DFT results

r2SCAN gives Al$_{3}$PdY$_{2}$ (P6$_{3}$/mmc) a per-atom electron population of the occupied Y(4d) states of 2.1, a barycentre of the filled part of the Y 4d band referenced to the Fermi energy of -2.05 eV, a per-atom electron population of the occupied Pd(4d) states of 9.3, a barycentre of the filled part of the Pd 4d band referenced to the Fermi energy of -3.61 eV, a per-atom electron population of the occupied Al(3p) states of 2.3 and a barycentre of the filled part of the Al 3p band referenced to the Fermi energy of -2.93 eV.

r2SCAN+rVV10 predicts that Sn$_{3}$SrBr$_{8}$ (R-3m) has a per-atom electron population of the occupied Sn(5s) states of 2.0, a tin 5s band centre (filled states only, valence band top at zero) of -4.99 eV, a per-atom electron population of the occupied Sn(5p) states of 1.4, a per-atom electron population of the occupied Br(4p) states of 5.4 and a bromine 4p band centre (filled states only, valence band top at zero) of -2.35 eV.

r2SCAN gives Co$_{6}$Y$_{2}$La (P6/mmm) a per-atom electron population of the occupied La(5d) states of 2.5, a barycentre of the filled part of the La 5d band referenced to the Fermi energy of -2.34 eV, a per-atom electron population of the occupied La(4f) states of 0.2, a barycentre of the filled part of the La 4f band referenced to the Fermi energy of -1.71 eV, a per-atom electron population of the occupied Y(4d) states of 2.1 and a barycentre of the filled part of the Y 4d band referenced to the Fermi energy of -2.24 eV.

r2SCAN gives Tl$_{11}$Rb$_{8}$ (R-3c) a per-atom electron population of the occupied Rb(4p) states of 6.0, a barycentre of the filled part of the Rb 4p band referenced to the Fermi energy of -13.35 eV, a per-atom electron population of the occupied Tl(6s) states of 1.5, a barycentre of the filled part of the Tl 6s band referenced to the Fermi energy of -6.23 eV, a per-atom electron population of the occupied Tl(6p) states of 1.9 and a barycentre of the filled part of the Tl 6p band referenced to the Fermi energy of -2.29 eV.

r2SCAN predicts that Al$_{5}$Rh$_{2}$La (Immm) has a per-atom electron population of the occupied La(5d) states of 2.1, a barycentre of the filled part of the La 5d band referenced to the Fermi energy of -2.24 eV, a per-atom electron population of the occupied La(4f) states of 0.2, a barycentre of the filled part of the La 4f band referenced to the Fermi energy of -1.53 eV, a per-atom electron population of the occupied Rh(4d) states of 8.5 and a barycentre of the filled part of the Rh 4d band referenced to the Fermi energy of -3.06 eV.

r2SCAN gives cesium dihydrogen phosphate (CsH$_{2}$PO$_{4}$) (P2$_{1}$/c) a per-atom electron population of the occupied Cs(5p) states of 6.0, a cesium 5p band centre (filled states only, valence band top at zero) of -5.74 eV, a per-atom electron population of the occupied H(1s) states of 0.4, a hydrogen 1s band centre (filled states only, valence band top at zero) of -7.73 eV, a per-atom electron population of the occupied P(3p) states of 1.1 and a phosphorus 3p band centre (filled states only, valence band top at zero) of -5.02 eV.

r2SCAN+rVV10 gives Sr3SeS2 (Immm) a per-atom electron population of the occupied Se(4p) states of 5.5, a selenium 4p band centre (filled states only, valence band top at zero) of -1.06 eV, a per-atom electron population of the occupied S(3p) states of 5.5 and a sulfur 3p band centre (filled states only, valence band top at zero) of -1.24 eV.

r2SCAN predicts that Al$_{6}$Au$_{2}$Pt (Immm) has a per-atom electron population of the occupied Pt(5d) states of 9.0, a barycentre of the filled part of the Pt 5d band referenced to the Fermi energy of -4.52 eV, a per-atom electron population of the occupied Au(5d) states of 9.5, a barycentre of the filled part of the Au 5d band referenced to the Fermi energy of -6.20 eV, a per-atom electron population of the occupied Al(3p) states of 2.1 and a barycentre of the filled part of the Al 3p band referenced to the Fermi energy of -3.78 eV.